First-principles data

When Ca4PdAu3 (Pmm2) is calculated with r²SCAN, the interband ε2 (0.5 eV) is 38, the interband ε2 (0.75 eV) is 24, the interband ε2 (1 eV) is 22, the interband ε2 (1.25 eV) is 17, the interband ε2 (1.5 eV) is 13 and the interband ε2 (2 eV) is 12.
We ran r²SCAN on orthorhombic Pr₂Cu₂O₅ (No. 55) (300 K) and found that its lattice thermal conductivity is 2.7 W/(m K), its isotopically pure lattice thermal conductivity is 2.7 W/(m K), its lattice thermal conductivity in 100 nm grains is 2.3 W/(m K), its lattice thermal diffusivity is 0.96 mm²/s, its isochoric heat capacity is 2.84 MJ/(m³ K) and its heat capacity weighted anharmonic linewidth percent of frequency is 4.5.
When monoclinic BaSrHf₃Se₈ (No. 8) is calculated with HSE06, the calculated band gap is 2.1 eV.
When LaRh2Al5 (Immm) is calculated with r²SCAN, the interband ε2 (3 eV) is 10 and the interband ε2 (5 eV) is 7.9.
When Ba2BiHfO6 (I4/m) is calculated with r²SCAN, the absorption of a small sphere in water (400 to 700 nm) is 8.3 μm²/μm³ and the absorption of a small sphere in water (700 to 1350 nm) is 6.5 μm²/μm³.
When interstitial In in orthorhombic silver indium disulfide is calculated with r2SCAN with HSE06 band edges (remark: further charges may be stable), the unpaired electrons (charge +3) is 0.00, the unpaired electrons (charge +2) is 1 and the unpaired electrons (charge +1) is 0.00.
We ran r²SCAN on monoclinic YCo₃P₂ (No. 12) and found that its energy of formation is -0.8 eV per atom.
When Ba2Sr2Y2Cu6O13 (Fmm2) (at 300 K) is calculated with r²SCAN, the median free path (heat carriers) is 5.3 nm, the median speed (heat carriers) is 2.4 km/s and the median lifetime (heat carriers) is 3.0 ps.
We ran r2SCAN+rVV10 on Cs2PdI6 (I4/mmm) and found that its gap slope with pressure is -256 meV/GPa, its calculated gap slope with log volume is 4.02 eV, its calculated least direct gap slope with log volume is 2.57 eV and its hydrostatic bulk modulus is 15.7 GPa.
We ran r2SCAN, with independent particles on orthorhombic LaMg₅Ir₂ (No. 71) and found that its film's extinction coefficient k at 193 nm is 1.60, its film's refractive index n at 193 nm is 1.01 and its thickness for an optical density of 3 at 193 nm is 71 nm.
When orthorhombic Mg₈RuAu₂ (No. 71) is calculated with r²SCAN, the absorption of a small sphere in water (400 to 700 nm) is 16 μm²/μm³ and the absorption of a small sphere in water (700 to 1350 nm) is 4.7 μm²/μm³.
We ran QSGW on trigonal TeSe₃ (No. 152) and found that its least direct gap by QSGW is 1.65 eV.
When tetragonal ScTa₂Ga₄ (No. 139) is calculated with HSE06, the energy of formation is -0.5 eV per atom.
When trigonal Hf₃ZrSb₂P₂ (No. 156) is calculated with r²SCAN, the plasma frequency is 2.53 eV, the rms Fermi velocity is 4.69 ×10⁵ m/s, the resistivity times mean free path is 40.0 ×10⁻¹⁶ Ω m², the lowest plasma frequency is 2.24 eV, the highest plasma frequency is 2.66 eV and the resistivity times mean free path along best axis is 35.8 ×10⁻¹⁶ Ω m².
We ran r²SCAN on the (110) surface of ZnBeGe2N4 (I-4) and found that its surface energy is 2.1 J/m².
We ran r²SCAN on tetragonal La₂Rh₄PdAs₃ (No. 115) and found that its field gradient Vzz (La) is 3.27 ×10²¹ V/m², its field gradient's asymmetry (La) is 0.29, its quadrupole coupling size (La) is 16.3 MHz and its highest NQR line (La) is 3.46 MHz.
When valence-band holes in tetragonal AgCuAl₂Te₄ (No. 121) is calculated with HSE06 + spin-orbit coupling, the highest power factor over relaxation time (300 K) is 5.9 ×10¹⁰ W/(m K² s), the highest power factor over relaxation time (600 K) is 24 ×10¹⁰ W/(m K² s) and the highest power factor over relaxation time (900 K) is 48 ×10¹⁰ W/(m K² s).
When trigonal CsSrNpBr₆ (No. 163) is calculated with r2SCAN+U, the quadrupole coupling size (Sr) is 8.75 MHz, the highest NQR line (Sr) is 1.46 MHz, the field gradient Vzz (Br) is -5.92 ×10²¹ V/m², the field gradient's asymmetry (Br) is 0.99, the quadrupole coupling size (Br) is 44.2 MHz and the highest NQR line (Br) is 25.4 MHz.
We ran LDA on tetragonal HfZrIr₂Co₂In₂ (No. 115) and found that its volume is 16 Å³ per atom.
We ran r²SCAN on Ag2AuSnS4 (I-42m) and found that its states at the Fermi level per eV per atom of its element (Ag 4d) is 0.47, its states at the Fermi level per eV per atom of its element (Au 5d) is 0.91, its states at the Fermi level per eV per atom of its element (Sn 5s) is 0.016, its states at the Fermi level per eV per atom of its element (Sn 5p) is 0.050 and its states at the Fermi level per eV per atom of its element (S 3p) is 0.89.
We ran r²SCAN on monoclinic Zr₃CoIr (No. 12) and found that its volume is 19 Å³ per atom.
When a neutral O-site vacancy (on the site with bonds of Al 1.80, Al 1.94, Al 2.00, Al 2.00 Å) in aluminum(III) oxide (θ-phase, q = 0) is calculated with HSE06 (remark: this method missed its lab check), the formation energy (against half a free O2 molecule) is 6.97 eV.
We ran r²SCAN on La3Zn2Sn (P-3m1) and found that its plasma frequency is 2.56 eV, its rms Fermi velocity is 2.81 ×10⁵ m/s, its resistivity times mean free path is 24.8 ×10⁻¹⁶ Ω m², its lowest plasma frequency is 2.24 eV, its highest plasma frequency is 2.71 eV and its resistivity times mean free path along best axis is 22.1 ×10⁻¹⁶ Ω m².
We ran r2SCAN and r2SCAN+rVV10 on orthorhombic CuHgSCl (No. 51) (remark: has imaginary modes) and found that its electronic permittivity is 6.02, its refractive index is 2.45, its birefringence is 0.301, its reflectance below the gap is 0.177, its electronic polarisability is 13.2 Å³ per formula unit and its highest polar longitudinal frequency is 361 cm-1.
When rhombohedral La₆WO₁₂ (No. 148) (300 K) is calculated with r²SCAN, the cubic forces at classical thermal displacements percent of harmonic is 15, the four phonon percent of heat carrying phonons scattering is 6 and the tunnelling percent of conductivity is 12.
We ran Boltzmann equation in r2SCAN on orthorhombic Tl₅SbO₅ (No. 36) and found that its share of the lattice thermal conductivity that is tunnelling between modes at 300 K by the Boltzmann equation in r2SCAN is 56.39 % and its mean width of the phonons, as a share of their frequency, in r2SCAN at 300 K is 6.4 %.
When orthorhombic Na₄Ni(P₂O₇)F₂ (No. 74) is calculated with r2SCAN+U shifted to the HSE06 gap, the refractive index at long wavelengths is 1.51, the electronic permittivity is 2.27, the refractive index at 589 nm is 1.52, the birefringence at long wavelengths is 0.009, the birefringence at 589 nm is 0.009 and the Abbe number is 70.
When chalcopyrite zinc tin diarsenide ((001) biaxial strain, ε = +0.5%) is calculated with LDA, the lowest optical phonon at the zone centre (negative if imaginary) is 63.48 cm⁻¹.
We ran r2SCAN + spin-orbit coupling on CB electrons in tetragonal AgScCr₂O₈ (No. 119) (remark: The undoped crystal's own electrons and holes change the coefficient by 10 μV/K or more up to 10¹⁹ per cm³ at 900 K, and the second set's often at heavier doping and lower temperature too. Those values hang on the gap, and on giving electrons and holes the same relaxation time. r2SCAN usually makes a gap too narrow. HSE06 gives these bands a gap of 1.73 eV) and found that its Seebeck coefficient at 900 K (doping 1e+18 per cm³) is -360 μV/K, its Seebeck coefficient at 900 K (doping 1e+19 per cm³) is -464 μV/K, its Seebeck coefficient at 900 K (doping 1e+20 per cm³) is -311 μV/K and its Seebeck coefficient at 900 K (doping 1e+21 per cm³) is -147 μV/K.
We ran r2SCAN+U on rhombohedral SrNi₄O₈ (No. 166) and found that its energy above hull is 38 meV/atom and its density is 4.50 g/cm³.
When monoclinic Ca₅P₈ (No. 12) is calculated with diffusion Monte Carlo on cohesion (with LDA's fixed nodes), the cohesive energy by diffusion Monte Carlo is 3.78 eV per atom.
We ran SOGGA11 on Zn substituting for Ga (4-fold site) in monoclinic Y₂PdGa₂ (No. 12) (with 25% zinc) and found that its density of states within about 0.4 eV of the Fermi level is 0.695 states/eV per atom.